- Ba2AsBr [R-3m]: r²SCAN electronic permittivity by r2SCAN 5.41
- Sr2V3O8(OH) [P21/m]: r²SCAN+U calculated least direct gap 1.68 eV
- VClF [Pmma]: r²SCAN+U volume 18 Å³/atom
- 2H-tin disulfide, sheet, 1 layer thick: PBE+D3(BJ) cleavage energy 0.3 J/m2
- zinc selenite [Pnma]: r²SCAN formation energy -1.1 eV/atom; vs experiment: ZnSeO3 (phase not stated): formation enthalpy -155.9 kcal/mol (298 K)
- NbWC2 [P-6m2]: GGA-PBEsol resistivity from phonons at 300 K (in the basal plane) 20.46 μΩ cm, resistivity from phonons at 300 K (along c) 68.08 μΩ cm, electron-phonon coupling constant λ 0.543, electrons' mean free path at 300 K 4.271 nm
- cubic rubidium magnesium hydride: r²SCAN binding energy of a hydrogen-like acceptor 191.19 meV, orbital radius of a hydrogen-like acceptor 4.2 Å, binding energy of a hydrogen-like donor 76.01 meV, orbital radius of a hydrogen-like donor 10.6 Å, static permittivity that screens a point charge 8.9
- GaCrW4B2 [I4/mcm], spin-unpolarized: r²SCAN formation energy -0.2 eV/atom
- Ga2Ru2CeB [P4/mmm]: r²SCAN (remark: the magnetic order is undecided) largest atomic moment 0.88 μB, magnetisation 0.00 T, size of the spin polarisation at Fermi level 0.0 %, lead of parallel spins over the best other order -4 meV per magnetic atom
- Sn2Bi2TeCl5 [R-3m]: r²SCAN+rVV10 volume 31 Å³/atom
- Bi2Te2Se, sheet: HSE calculated smallest direct gap 1.720 eV
- foordite (tin niobate): HSE calculated least direct gap 2.78 eV, density 5.69 g/cm³, energy above competing phases -8 meV/atom
- lanthanum hexaboride [Pm-3m], +1% uniaxial deformation along [001]: PBEsol+SOC density of states within about 0.2 eV of the Fermi level 0.131 states/eV per atom
- SnGeO4 [Pmn21], (100) surface, 6.1 Å film: GGA-PBE calculated smallest direct gap 1.291 eV
- MgSb2 [I4/mcm]: r²SCAN lowest optical phonon at the zone centre (negative if imaginary) -45.68 cm⁻¹
- WO3 [R3c]: r²SCAN calculated band gap 2.5 eV; vs experiment: WO3 (γ, monoclinic I): band gap 2.6 eV (298 K)
- Ti2MoHfN4 [I-4m2]: PET-MAD-S 1.6 (machine-learned potential) volume 10 Å³/atom
- Ti3S4 [P63/m]: r²SCAN least plasma energy over polarisations 1.65 eV, share of sunlight that a flat surface absorbs 54 %, transmittance of daylight through a film 200 nm thick 0.0 %, ratio of the second-greatest to the greatest of the three principal plasma energies 1
- Ir3PaB [Pm-3m]: r²SCAN volume 15 Å³/atom
- MoNb3S8 [Cm], sheet, 2L: rev-vdW-DF2 cleavage energy 0.5 J/m2
- TcCoLa2O6 [P21/c], double counting: following, kelvin: 600: PBEsol+DMFT at 600 K, paramagnetic gap of the paramagnet by DMFT 1.4 eV, paramagnet's largest lasting local moment along one axis by DMFT 2.8 μB, largest instantaneous local moment along one axis by DMFT 2.87 μB
- rocksalt europium selenide: r²SCAN net magnetic moment 3.5 μB/atom; vs experiment: saturation moment per atom 3.35 μB (NaCl type, 0 K, ferromagnetic state in applied field)
- orthorhombic dicalcium silicide [Pnma], uniaxial ε_[010] = -3%, ε⊥ = 0: LDA (VWN) calculated band gap 0.2 eV; vs experiment: unstrained Ca2Si (Pnma): band gap 0.9 eV (298 K, from conductivity slope or optical absorption edge, not stated which)
- KCs2P [Pmmn]: a fit to the RPA's screening (on r²SCAN's bands) inverse range of the screening 1.10 Å⁻¹